Compound & Symmetry & Theory & Remark & Energy of mixing from GeSe2 and SnSe2 in the I-42d structure [meV/atom] \\
\hline
Sn$_3$GeSe$_8$ & No. 5 & hybrid DFT (HSE06) & doubtful: it includes the strain energy of another functional's geometry & -0.645 \\